Simulation summary

ZnCd<sub>3</sub>O<sub>4</sub> (#221) | PBE | volume of the unit cell: 103.6 Å³ | number of atoms in the cell: 8 | volume per atom: 12.95 Å³